formula, space group, method, phonon entropy at 50 K [J/(mol K)], phonon entropy at 100 K [J/(mol K)], phonon entropy at 200 K [J/(mol K)], phonon entropy at 298 K [J/(mol K)], phonon entropy at 600 K [J/(mol K)], phonon entropy at 1000 K [J/(mol K)], expt.
Ba5Ru2O9(O2), C2/c, r2SCAN meta-GGA, 58, 166, 349, 488, 769, 990, -
NiMnTeO6, "P4_2nm, no. 102", r2SCAN+U, 3.6, 23.4, 81.0, 136.8, 267.3, 375.3, -
MgP2, "P4_32_12, no. 96", r2SCAN meta-GGA, 5.1, 18.9, 48.0, 71.4, 119.4, 156.6, -
Mg3Sb2 (magnesium antimonide), "P-3m1, no. 164", r2SCAN+rVV10, 24.5, 68.0, 136.5, 182.5, 267.0, 330.0, "standard entropy = 31.15 cal/(mol K) (α, 298 K)"
c-zirconium(IV) nitride (Zr3N4), "I-43d, no. 220", r2SCAN meta-GGA, 5.6, 25.2, 75.6, 122.5, 226.8, 311.5, -
NaCuC2, "P4/mmm, no. 123", r2SCAN meta-GGA, 14.0, 37.2, 76.0, 105.2, 164.0, 211.2, -
Ti4Co7Ge6, "Im-3m, no. 229", r2SCAN meta-GGA, 26, 122, 323, 471, 753, 966, -
β-gold monoselenide (AuSe), "C2/m, no. 12", r2SCAN+rVV10, 18.2, 38.4, 67.0, 85.6, 119.8, 145.0, "standard entropy = 19.3 cal/(mol K) (α, 298 K)"
Cu3VTeS3, R3m, r2SCAN meta-GGA, 27.2, 80.0, 172.8, 241.6, 372.8, 472.8, -
TlMnCl3 (thallium manganese chloride), "Pnma, no. 62", r2SCAN+U+rVV10, 37.5, 87.5, 159.5, 206.0, 291.5, 355.0, -
BaSnTeO6, "P312, no. 149", r2SCAN meta-GGA, 19.8, 56.7, 126.9, 187.2, 320.4, 429.3, -
Ga2Al3O8, "C2/m, no. 12", r2SCAN meta-GGA, 5, 30, 107, 185, 369, 525, -
D022 NbAl3, I4/mmm, r2SCAN meta-GGA, 2.0, 16.0, 54.8, 87.2, 151.6, 201.6, -
CdIn2GeAs4, "I-42m, no. 121", r2SCAN+rVV10, 47.2, 117.6, 227.2, 300.0, 436.0, 536.8, -
ZrP2O6F2, "P-3m1, no. 164", r2SCAN+rVV10, 21, 62, 140, 205, 352, 480, -
SrPdCd2, "Cmcm, no. 63", r2SCAN meta-GGA, 33.2, 83.2, 146.4, 184.8, 254.0, 304.8, -
Ca2MnGeO6, P21/c, r2SCAN+U, 5, 30, 103, 171, 321, 442, -
YNb3S6, "P6_3/mcm, no. 193", r2SCAN meta-GGA, 13, 55, 155, 235, 397, 521, -
SrIr2B2, "Fddd, no. 70", r2SCAN meta-GGA, 11.0, 40.0, 89.5, 127.0, 204.0, 265.5, -
TiMoC2, "R3m, no. 160", r2SCAN meta-GGA, 0.8, 6.8, 28.4, 51.6, 107.6, 155.2, -
ZnMo2O7, P21, r2SCAN meta-GGA, 30, 77, 164, 231, 376, 495, -
CrSbS3 (chromium antimony trisulfide), "Pnma, no. 62", r2SCAN+rVV10, 14.0, 42.5, 99.0, 141.5, 223.5, 286.0, -
SrMgB2O5, "P2_1/c, no. 14", r2SCAN meta-GGA, 9.0, 35.1, 92.7, 143.1, 259.2, 360.9, -
InAlS3, "Cmc2_1, no. 36", r2SCAN+rVV10, 14.5, 43.0, 97.5, 138.5, 219.5, 282.0, -